DFT results

compound  space group  theory  result
TaWN2  Cmc21  DFT (PBEsol)  volume of the unit cell (Z = 4) 165.3 Å³
tetragonal BiOCl  P4/nmm  PBE+D4  volume of the unit cell (Z = 2) 111.7 Å³; volume per atom 18.61 Å³
Sn$_{3}$Se$_{5}$Te  #146  r2SCAN+D3(BJ)  volume of the unit cell (hexagonal axes) 740.5 Å³; number of formula units Z 3
Ni2TiSn  Fm-3m  BLYP  volume of the unit cell 240.3 Å³; number of formula units Z 4
CsAu$_{2}$Cl$_{3}$  #63  DFT (PBE)  volume of the unit cell 802.6 Å³; number of atoms in the cell 24; volume per atom 33.44 Å³
Nb  -  DFT (PBE)  volume of the unit cell (2 atoms) 36.19 Å³
Cd2HgS2Te  P3m1  Stillinger-Weber (force field)  volume of the unit cell (6 atoms) 164.8 Å³; volume per atom 27.47 Å³
CaRuRh2B2  Cmmm  DFT (PBEsol)  volume of the unit cell 307.7 Å³; number of atoms in the cell 24
LaAuO2  P2/c  r2SCAN meta-GGA  volume of the unit cell 145.9 Å³; number of atoms in the cell 8; volume per atom 18.24 Å³
SbGa4As5  R3m  PET-OMat-S (machine-learned potential)  volume of the unit cell (hexagonal axes) 775.8 Å³; number of formula units Z 3
ordered Hf$_{0.75}$Zr$_{0.25}$S$_{2}$  #111  SevenNet-0 (machine-learned potential)  volume of the unit cell 245.9 Å³; number of atoms in the cell 12
HoAgSe$_{2}$  #156  r2SCAN meta-GGA  volume of the unit cell 104.4 Å³; number of formula units Z 1